DFT results

Crystal, Space group, Theory, Result
U3Si2C2, I4/mmm, DFT-PBEsol, cell volume 214.8 Å³; number of formula units Z 2; volume per atom 15.35 Å³
Sr2Zn2SiN4, "C2/c, monoclinic", DFT (r2SCAN), cell volume (Z = 4) 505.4 Å³
ScTi5Ru2Al4, "I4mm, tetragonal", DFT-PBEsol, cell volume 373.2 Å³; number of atoms in the cell 24
ZnAl2P2I2, "Fmm2, orthorhombic", PBE+D3(BJ), cell volume (Z = 4) 744.2 Å³